Computed values

CaPb$_{3}$I$_{8}$ [P$\bar{3}$m1, trigonal], nanosheet, layer number N = 1 / PET-OMat-S+D3(BJ) (machine-learned potential) / cleaving energy 0.19 J m⁻²
ordered Sn$_{0.5}$Ge$_{0.5}$Se$_{2}$ [P2/m, monoclinic], nanosheet, 2 monolayers / PBE+D3(BJ) / cleaving energy 0.38 J m⁻²
Hf$_{2}$SSe$_{2}$Te [Pm, monoclinic], nanosheet, 2 monolayers / PBE+D3(BJ) / cleaving energy 0.42 J m⁻²
tetragonal lead monoxide, nanosheet, 2 monolayers / LDA / cleaving energy 0.33 J m⁻²
alpha-PtO2 [P-3m1], sheet, 4 layers / vdW-DF-C09 / cleaving energy 0.65 J m⁻²
monoclinic gallium(II) telluride, nanosheet, 3 monolayers / PBE+D3(BJ) / cleaving energy 0.33 J m⁻²
Bi$_{3}$SbTe$_{6}$ [Pm, monoclinic], nanosheet, 2 monolayers / SevenNet-0+D3(BJ) (machine-learned potential) / cleaving energy 0.43 J m⁻²
In$_{2}$SbI [P6$_{3}$mc, hexagonal], nanosheet, layer number N = 1 / r2SCAN+D3(BJ) / cleaving energy 0.21 J m⁻²
BiSbTe$_{3}$ [R3m, rhombohedral], nanosheet, layer number N = 1 / LDA / cleaving energy 0.31 J m⁻²
InTe [R3m], sheet, 3 layers / PET-OMat-S+D3(BJ) (machine-learned potential) / cleaving energy 0.32 J m⁻²
2H-molybdenum ditelluride, nanosheet, layer number N = 1 / LDA / cleaving energy 0.25 J m⁻²
ordered Cd$_{0.5}$Zn$_{0.5}$Cl$_{2}$ [P2/m, monoclinic], nanosheet, layer number N = 1 / PBE+D3(BJ) / cleaving energy 0.19 J m⁻²
molybdenum(VI) oxide-II [P2$_{1}$/m, monoclinic], nanosheet, layer number N = 1 / vdW-DF-cx / cleaving energy 0.36 J m⁻²
MoOS [P4/nmm, tetragonal], nanosheet, 2 monolayers / LDA / cleaving energy 0.33 J m⁻²
InOBr [Pmmn], sheet, 2 layers / PET-OMat-S+D3(BJ) (machine-learned potential) / cleaving energy 0.21 J m⁻²
2H-tungsten telluride, nanosheet, 3 monolayers / rev-vdW-DF2 / cleaving energy 0.38 J m⁻²